Computed values

Compound, Space group, Functional, Conventional cell volume (Z = 2) [Å³]
tetragonal lithium barium chromium oxide Li2BaCrO4, "I-42m, #121", DFT (PBEsol), 203.5